compound & space group & case & method & remark & result \\
\hline
Ni2In2Sb & P-3m1 & on the lattice of Au2In2Sb & r2SCAN meta-GGA & without LO-TO splitting & maximum zone-center phonon frequency (no LO-TO splitting) 195 1/cm \\
Ba2MnInS5 & Cmc21 & - & HSE06 hybrid DFT & - & calculated smallest direct gap 1.10 eV \\
(110) Zr3Fe surface & P4/mmm & t_film = 4.5 Å & r2SCAN meta-GGA & doubtful: it includes the strain energy of another functional's geometry & surface energy 1.54 J/m^2 \\
(110) MgSc5Ni4 surface & P4/mmm & t_film = 8.9 Å & HISS & - & electronic density of states near the Fermi level (within about 0.2 eV) 0.504 states/eV per atom \\
Ca2Mg3Zn4 & Cmce & - & r2SCAN meta-GGA & - & DOS at the Fermi level 0.44 per eV per atom \\
AgSc5Se8 & F-43m & temp. 300 K & r2SCAN+rVV10 & - & size of cubic forces relative to harmonic forces in per cent for classical thermal motion 21; four-phonon percentage of the total scattering rate of heat-carrying phonons 9; percentage of lattice thermal conductivity from wave-like tunnelling 7 \\
SmCuS2 & P21/c & - & r2SCAN meta-GGA & - & rms displacement of S along the a axis at 298 K 0.086 angstrom; rms vibrational amplitude of S in the b direction at 298 K 0.081 angstrom; r.m.s. amplitude of thermal vibration of S along the c-axis at T = 298 K 0.085 angstrom \\
Sc15Si9C & P6_3mc & - & r2SCAN meta-GGA & - & volume 19.0 Å³/atom \\
MgGa2SnAs4 & I-42m & carbon dopant on an arsenic site, in the growth environment that most promotes this defect & r2SCAN+rVV10 with HSE06 band edges & - & formation energy at the VBM for charge state 0 3.05 eV; formation energy at the VBM for charge state -1 3.08 eV \\
Mg3NiSi3 & C2/m & (10-1) surface, no spin & r2SCAN meta-GGA & - & surface energy 1.03 J/m^2 \\
Cs2NpNb3O12 & R-3m & - & r2SCAN meta-GGA & - & Nb–O nearest-neighbor distance 1.96 angstrom; Np–O nearest-neighbor distance 2.01 angstrom; Cs–O nearest-neighbor distance 3.25 angstrom \\
Rb2ZnBiH & P2_1/m & - & r2SCAN+rVV10 & - & electron effective mass along b 0.081 m0; effective electron mass at 5° to the a* axis 0.79 m0; effective electron mass at 5° to the c direction 2.2 m0 \\
Rb3RhF7 & Cm & - & r2SCAN meta-GGA & - & electric field gradient Vzz at Rh -25.9 ×10²¹ V/m²; quadrupole asymmetry parameter for rhodium 0.04 \\
BiMnTeO6 & P2_1/c & - & r2SCAN+U & - & ΔE to next VB (same spin) 0.00 eV \\
Pd2PtSn & P4/mmm & - & DFT (PBEsol) & - & electronic density of states near the Fermi level (within about 0.2 eV) 0.261 states/eV per atom; mean magnitude of the group velocity on the Fermi surface 3.022 10⁵ m/s; Hill-averaged shear modulus GH 71.45 GPa; E_VRH 191.1 GPa; elastic stiffness coefficient c11 266.4 GPa; elastic stiffness coefficient c12 172.8 GPa \\
Na2TlPSe4 & I-42m & on the lattice of Na2TlPS4 & HSE06 hybrid DFT & - & avg. NN distance rNN 2.465 angstrom; average Se-site bond length (first coordination sphere) 2.182 angstrom \\
ordered Cs0.5Li0.5Cl & C2/c & - & r2SCAN+rVV10 & - & magnitude of CQ(Li) 0.031 MHz; position of the highest-frequency peak in the lithium NQR spectrum 0.018 MHz \\
GaAl2Sb3 & Pmn2_1 & - & r2SCAN meta-GGA & - & calculated direct band gap 1.336 eV \\
RbCa(CO3)F & P-62m & - & r2SCAN meta-GGA & - & powder d_eff 0.82 pm/V; maximum second-order NLO coefficient d for co-polarized fundamental and SH waves 1.18 pm/V; Miller's delta 0.339 pm/V \\
LiY2Os & Fm-3m & - & r2SCAN meta-GGA & - & DOS at EF with SOC 0.68 per eV per atom; SOC-corrected cohesive energy 4.57 eV per atom \\
Zr4RuBi2 & I4/mcm & - & r2SCAN meta-GGA & - & net magnetic moment μ 0.13 μB/atom \\
La2Pd3ZnSi4 & P-4m2 & - & r2SCAN meta-GGA & - & interband contribution to ε2 at 0.5 eV 51; interband contribution to ε2 at 0.75 eV 31; interband contribution to ε2 at 1 eV 26; interband contribution to ε2 at 1.25 eV 18; interband contribution to ε2 at 1.5 eV 15; interband contribution to ε2 at 2 eV 16 \\
BaCu(TeO3)2 & C2/c & temp. 600 K & r2SCAN meta-GGA & - & κ-weighted median phonon group velocity for transport along the least conductive direction 1.2 km s⁻¹; median relaxation time τ of the heat carriers in the most thermally resistive direction 4.4 ps \\
Zr2TiNbN & P4/mmm & - & r2SCAN meta-GGA & - & bulk elastic modulus 164 GPa \\